Compound & Symmetry & Case & Method & Remark & Result \\
\hline
Ir$_2$MgSn$_2$ & P$\bar{3}$m1, #164 & - & OFR2 & - & density of states within about 0.2 eV of the Fermi level 0.392 states/eV per atom \\
ordered YTe$_{0.5}$S$_{0.5}$ & R3m, #160 & - & r2SCAN+rVV10 & - & density of states within about 0.2 eV of the Fermi level 0.171 states/eV per atom; mean Fermi velocity 3.286 10⁵ m/s \\
Au$_2$MgMnN$_2$Ni$_4$ & I4/mmm, #139 & -3% biaxial strain in the (100) plane, other dimensions held & HSE03 & not the ground state & density of states within about 0.2 eV of the Fermi level 0.153 states/eV per atom; spin polarisation near the Fermi level -14.91 %; largest spin moment on one atom 3.373 μB \\
Sr2Fe4GeP3 & Amm2 & - & v2-sregTM & - & density of states within about 0.2 eV of the Fermi level 0.562 states/eV per atom \\
PtTa2Te6 & C2/m & - & LDA & - & density of states within about 0.2 eV of the Fermi level 0.464 states/eV per atom \\
S$_4$Ti$_5$ & I4/m, #87 & - & LDA & - & density of states within about 0.2 eV of the Fermi level 0.817 states/eV per atom \\